Calculated properties

We ran r2SCAN on YMn8Fe4 in Cm and found that its cell volume (Z = 2) is 371.5 Å³.
When BiSF in Pnma, orthorhombic is calculated with LDA, the unit-cell volume is 211.1 Å³, the number of atoms in the cell is 12 and the volume per atom is 17.59 Å³.
When LaAg2InO4 in P-3m1, trigonal is calculated with HSE06, the unit cell volume is 137.9 Å³ and the number of formula units Z is 1.
We ran r2SCAN+rVV10 on CsSnH in P2_1/m, monoclinic and found that its volume of the conventional unit cell (Z = 2) is 197.8 Å³ and its volume per atom is 32.97 Å³.
We ran r2SCAN+D3(BJ) on W3S4Se2 in Cm, monoclinic and found that its conventional cell volume (18 atoms) is 338.5 Å³.
When Ca6Ag2N in P2_1/c, monoclinic is calculated with r2SCAN, the cell volume V (Z = 2) is 508.5 Å³ and the volume per atom is 28.25 Å³.
We ran HISS on AuCuSc2Te4 in I-42m, tetragonal and found that its volume of the conventional unit cell is 509.1 Å³ and its number of formula units Z is 2.
When InBP2 in P-4m2, tetragonal is calculated with PBE, the cell volume V (4 atoms) is 72.20 Å³.
We ran PET-MAD-S 1.6 (machine-learned potential) on BaZn2 in C2/c and found that its unit cell volume (Z = 4) is 306.6 Å³.
We ran r2SCAN on LaMnFeSi2 in P4/nmm, tetragonal and found that its unit cell volume is 177.2 Å³ and its number of atoms in the cell is 10.
We ran PBE on HfIrAu in P6_3/mmc, hexagonal and found that its unit cell volume is 107.0 Å³ and its number of formula units Z is 2.
We ran PET-MAD-S 1.6 (machine-learned potential) on ordered CdS0.2Se0.4Te0.4 in R3m, rhombohedral and found that its unit cell volume (hexagonal axes) is 915.5 Å³ and its number of atoms in the cell is 30.